Computed values

Calculations on K$_{3}$NO$_{4}$ [Pnma] with DFT-r2SCAN yield an energy above hull (E$_{hull}$) of 0.0 meV/atom, a cohesive energy (E$_{coh}$) of 3.50 eV per atom and a D$_{calc}$ of 2.65 g/cm³.
Calculations on BaAgSn [P6$_{3}$/mmc] with DFT-r2SCAN yield a principal component of the electric field gradient at the tin site of -9.73 ×10²¹ V/m² and a quadrupole asymmetry parameter for tin of 0.00.
With DFT-r2SCAN, we obtain for CaZn$_{8}$ [I4/mmm] an average QTAIM atomic volume of Ca of 12.8 Å3 and an average QTAIM atomic volume of Zn of 16.7 Å3.
With HSE06+SOC, we obtain for positive charge carriers (holes) in RuAsP [Pmn2$_{1}$] a maximum power factor per unit relaxation time (PF/τ) for Seebeck magnitudes ≥ 100 μV/K at 300 K of 15 ×10¹⁰ W/(m K² s).
Calculations on Lu$_{3}$Y$_{13}$O$_{24}$ [P1] with DFT-r2SCAN yield a modulus of rigidity of 67.5 GPa, a modulus of elasticity of 176 GPa, a Poisson's ratio σ of 0.31, a D$_{calc}$ of 5.82 g/cm³, a hydrostatic bulk modulus of 151 GPa and a Ranganathan–Ostoja-Starzewski anisotropy index of 0.10.
Calculations on SbPF$_{6}$ [Pm] with r2SCAN+rVV10 yield an energy above hull (E$_{hull}$) of 54 meV/atom, a cohesive energy (E$_{coh}$) of 3.94 eV per atom, a D$_{calc}$ of 3.42 g/cm³ and a formation energy E$_{f}$ calculated with spin–orbit coupling (SOC) of -2.478 eV per atom.
With DFT-r2SCAN, we obtain for Ag$_{12}$GaAl$_{3}$ [P4/mmm] a DOS at E$_{F}$ of 0.28 per eV per atom.
Calculations on Rb3TlI4 [I4/mmm] with r2SCAN+rVV10 yield an electron density-of-states effective mass of 0.99 m_0, an effective density of states for electrons at T = 300 K of 2.5e+19 cm⁻³, an energy separation between the two lowest conduction bands of 0.00 eV, an effective hole mass of 0.77 m_0, a hole DOS mass m$_{dh}$ of 1.7 m_0 and a N$_{v}$ at 300 K of 5.7e+19 cm⁻³.